DFT results

When W2RuCo2Si4 (P3m1) is calculated with PET-OMat-S (machine-learned potential), the bulk modulus is 187 GPa.

We ran r²SCAN+rVV10 on ZnK3Cl5 (I4/mcm) and found that its mean electron mass is 0.48 m_e.

We ran r2SCAN meta-GGA on Ir2MnMo (P4/mmm) (remark: doubtful) and found that its net moment is 0.4 μB/atom.

We ran r²SCAN + SOC on holes in Sb8Te9 (R-3m) (remark: The undoped crystal's own electrons and holes change the coefficient by 10 μV/K or more up to 10¹⁹ per cm³ at 300 K, up to 10²⁰ at 600 K and up to 10²⁰ at 900 K, and the second set's often at heavier doping and lower temperature too. Those values, of which some even have their sign reversed, hang on the overlap, and on giving electrons and holes the same relaxation time. r2SCAN can close a real gap. HSE06 gives these bands no gap) and found that its Seebeck coefficient at 600 K (doping 1e+18 per cm³) is 25 μV/K, its Seebeck coefficient at 600 K (doping 1e+19 per cm³) is 36 μV/K, its Seebeck coefficient at 600 K (doping 1e+20 per cm³) is 77 μV/K and its Seebeck coefficient at 600 K (doping 1e+21 per cm³) is 53 μV/K.